We ran r²SCAN on Y2MgRh4Si3 [P-4m2] and found that its lightness (L*) is 77, its colour parameter a* is 3, its CIELAB b* is -2 and its chroma (C*$_{ab}$) is 4.
When Nb11W [Immm] is calculated with r²SCAN, the lightness (L*) is 79, the colour parameter a* is 2, the CIELAB b* is -1 and the chroma (C*$_{ab}$) is 2.
We ran r²SCAN on tetragonal Al$_4$Ru$_5$Ge [P4/mmm, no. 123] and found that its lightness (L*) is 59, its CIELAB b* is -15 and its chroma (C*$_{ab}$) is 15.
When monoclinic In$_{20}$Ni$_{11}$Y$_4$ [C2/m, no. 12] is calculated with r²SCAN, the lightness (L*) is 78, the colour parameter a* is 1, the CIELAB b* is 0.00 and the chroma (C*$_{ab}$) is 1.
When orthorhombic Au$_2$PdY [Fmmm, no. 69] is calculated with r²SCAN, the lightness (L*) is 75, the colour parameter a* is 9, the CIELAB b* is 1 and the chroma (C*$_{ab}$) is 9.
When orthorhombic Rh$_2$AcSi [Cmcm, no. 63] is calculated with r²SCAN, the lightness (L*) is 76, the colour parameter a* is 1, the CIELAB b* is 0.00 and the chroma (C*$_{ab}$) is 1.
We ran r²SCAN on monoclinic ZrMg$_2$ [C2/m, no. 12] and found that its lightness (L*) is 82, its colour parameter a* is -1, its CIELAB b* is 1 and its chroma (C*$_{ab}$) is 1.
We ran r²SCAN on tetragonal AlMnSc$_2$ [P4/mmm, no. 123] and found that its lightness (L*) is 74, its colour parameter a* is -1, its CIELAB b* is 1 and its chroma (C*$_{ab}$) is 1.
When Ca6Au2Ga [Fmmm] is calculated with r²SCAN, the lightness (L*) is 89, the colour parameter a* is -5, the CIELAB b* is 13 and the chroma (C*$_{ab}$) is 14.
When LaPtCuAl2 [P4/nmm] is calculated with r²SCAN, the lightness (L*) is 80, the colour parameter a* is 4, the CIELAB b* is 8 and the chroma (C*$_{ab}$) is 9.
We ran r²SCAN on YCo2GeP [I4mm] and found that its lightness (L*) is 69, its colour parameter a* is 2, its CIELAB b* is 0.00 and its chroma (C*$_{ab}$) is 2.
When rock salt PaN is calculated with r²SCAN, the lightness (L*) is 75, the colour parameter a* is 4, the CIELAB b* is 27 and the chroma (C*$_{ab}$) is 27.